Simulation summary

formula; space group; system; method; remark; result
NiCu₄; I4/m; ε_biax = -1.2% in the (001) plane; DFT (PBEsol); -; "mean density of states in a window of roughly ±0.2 eV centred on EF 0.425 states/eV per atom; energy relative to the unstrained structure 1.689 meV atom⁻¹; mean in-plane normal stress in the tension-positive convention -2.209 GPa"
thiospinel CoRh₂S₄; Fd-3m; (311)-oriented surface, 3 S termination above S; r2SCAN meta-GGA; -; WF 5.27 eV
KInP₂S₇; C2; -; GW (G₀W₀@r²SCAN); -; computed band-gap energy 3.73 eV
BAs; F-43m; Al migration by the interstitial mechanism, zinc-blende, charge +1; HSE06 hybrid DFT; In r2SCAN a form with the displaced host atom further from the guest, or the host further rearranged, lies up to 0.7 eV below the lowest compact form; barrier to long-range migration in three dimensions 0.79 eV
Ba₂Y₃Si₂O₈F₅; Pba2; holes; r²SCAN with spin–orbit coupling; The holes are so heavy that they may hop rather than move in bands, which the calculation assumes; "Seebeck coefficient α for a doping density of 1e+18/cm³ at 300 K 737 μV K⁻¹; Seebeck coefficient α for a doping density of 1e+19/cm³ at 300 K 538 μV K⁻¹; Seebeck coefficient α for a doping density of 1e+20/cm³ at 300 K 339 μV K⁻¹; Seebeck coefficient α for a doping density of 1e+21/cm³ at 300 K 134 μV K⁻¹"
As₂OSe₂; P-1; (01-1)-oriented surface; r²SCAN+rVV10; -; surface energy σ 0.27 J/m²
Ba₂LaMnSe₅; Cmc2₁; -; r²SCAN+rVV10; -; "barycentre of the filled part of the Mn 3d band referenced to the valence band edge Ev -2.73 eV; electron occupation of the 4p subshell per selenium atom 5.0; barycentre of the filled part of the Se 4p band referenced to the valence band edge Ev -1.72 eV"
Ba₃SnN; P6₃/mmc; -; r²SCAN+rVV10; -; "Sn-site μ_spin magnitude (incl. SOC) 0.33 μ_B; total spin magnetic moment with spin-orbit coupling 0.72 μB per formula unit"
cubic Laves phase TaCo₂; -; -; r²SCAN+D3; -; ΔEf -0.11 eV atom⁻¹
CePt3; Pm-3m; -; r2SCAN meta-GGA; -; "PDOS(EF) of cerium 5d orbitals per eV per atom of Ce 0.023; PDOS(EF) of cerium 4f orbitals per eV per atom of Ce 1.91; PDOS(EF) of platinum 5d orbitals per eV per atom of Pt 0.026"
NaCuTe; P63/mmc; -; HSE06 hybrid DFT; -; "computed direct gap Eg^dir 1.69 eV; computed band gap in the presence of spin-orbit coupling 1.51 eV"
HfZrIr₄; F-43m; -; optB88-vdW; -; volume 17.0 Å³ per atom
orthorhombic Ti₃Sn; -; (001) plane strained biaxially by -4.5%, remaining dimensions unchanged; HSE06 hybrid DFT; -; "mean density of states in a window of roughly ±0.2 eV centred on EF 0.555 states/eV per atom; energy relative to the unstrained structure 79.55 meV atom⁻¹; mean in-plane normal stress in the tension-positive convention -17.98 GPa"
Mn2AsPO7; Cm; -; r²SCAN+U; -; "stiffness coefficient c44 65.9 GPa; stiffness coefficient c55 51.4 GPa; stiffness coefficient c66 35.5 GPa; stiffness coefficient c15 15.4 GPa; stiffness coefficient c25 21.8 GPa; stiffness coefficient c35 12.4 GPa"
amorphous InGaZnO4; -; Cl on O's site, mean over sites, Fermi level at the valence band's top, against Cl2 molecules and O2 molecules; HSE06 hybrid DFT; "this method failed its lab check; a learned potential made the glass"; E_form for charge state +1 -0.44 eV
TiTaMo2; F-43m; -; HSE06 hybrid DFT; doubtful: it includes the strain energy of another functional's geometry; ΔEf -0.02 eV atom⁻¹
A-site-ordered perovskite CaCu₃Ti₄O₁₂; -; -; r²SCAN shifted to the HSE06 gap; -; "absorption threshold for vertical transitions at α = 10 μm⁻¹ 3.62 eV; direct optical absorption coefficient α at λ = 589 nm 0.00 per μm; ideal PCE at 0.5 μm absorber thickness (direct transitions only) 1.2 %"
Mg2InSbN4; I-42m; -; r2SCAN meta-GGA; -; ΔEf -0.42 eV atom⁻¹
Cd₄BeTe₅; I-4; -; r²SCAN+rVV10 and r²SCAN; -; "maximum longitudinal piezoelectric coefficient e33* 0.09 C/m2; maximum longitudinal piezoelectric strain coefficient 2.0 pC/N; highest piezoelectric d constant for shear deformation 3.9 pC/N; hydrostatic piezoelectric strain coefficient (magnitude) 0.0 pC/N; maximum longitudinal piezoelectric voltage coefficient g33* 21.9 mV m/N; maximum k_t² 0.1 %"
UB₂C; Pmma; -; r2SCAN meta-GGA; -; "ε″ (interband, 0.5 eV) 40; ε″ (interband, 0.75 eV) 35; ε″ (interband, 1 eV) 31; ε″ (interband, 1.25 eV) 22; ε″ (interband, 1.5 eV) 20; ε″ (interband, 2 eV) 18"
Ca₃Ga₂Si₃O₁₂ garnet; -; (110)-oriented surface, a half-occupied layer of Ga₂O₂ termination above O, 2 O, CaSi, 2 O, CaSi, 2 O, CaSi, 2 O, O, Ga₂O₂ and O, from the bulk band edges; HSE06 hybrid DFT; -; VBM depth below vacuum 8.07 eV
Bi₂MgMnO₆; R3; at T = 300 K; r²SCAN+U; -; "third-order force as a percentage of the second-order force for classical thermal displacements 14; 4ph percentage of the scattering rate of heat-carrying modes 12; coherence contribution to lattice thermal conductivity in percent 12"
Ag₃Cu₇; C2/m; -; PET-MAD-S 1.6 (machine-learned potential); without LO-TO splitting; highest-frequency Γ mode without LO–TO splitting 214 cm-1
ZnC4N6; Pnma; -; r²SCAN+rVV10; "has imaginary modes; without LO-TO splitting"; highest-frequency Γ mode without LO–TO splitting 2355 cm-1
SrCaMgSe₃; C2/c; -; CAM-B3LYP; without LO-TO splitting; highest-frequency Γ mode without LO–TO splitting 250 cm-1
ScGaI₄; C2/m; -; r²SCAN+rVV10; -; "energy above the ground-state hull 60 meV atom⁻¹; cohesion energy 3.20 eV atom⁻¹; density ρ 4.64 g/cc; formation energy with SOC -1.006 eV atom⁻¹"
GaAl₃N₄; Cm; point defect Mg_Ga; r²SCAN with HSE06 band edges; further charges may be stable; "number of unpaired electrons (q = 0) 1; number of unpaired electrons (q = -1) 0.00"
Pd5Pt6Au; Immm; -; r2SCAN meta-GGA; -; "average atomic basin volume of palladium from Bader analysis 13.9 Å^3; average atomic basin volume of platinum from Bader analysis 16.3 Å^3; average atomic basin volume of gold from Bader analysis 15.9 Å^3"
Sn(SeO3)2; P21/c; (10-2) surface, ending in O over O and O; r2SCAN meta-GGA; -; "offset of occupied surface levels above the VB edge 1.17 eV; energy separation of unfilled surface states below the conduction-band bottom 0.19 eV; direction-averaged surface stress (tensile positive) 1.1 N/m"
P4₁2₁2 SiO₂(100) grown on F-43m AlSb(110); -; -; r²SCAN+rVV10; -; shortest film–substrate distance 1.72 Å
Ir₂MoIn; P4/mmm; -; r2SCAN meta-GGA; -; D(EF) 0.47 per eV per atom
Ti4NbRu; C2/m; -; r2SCAN meta-GGA; -; K0 152 GPa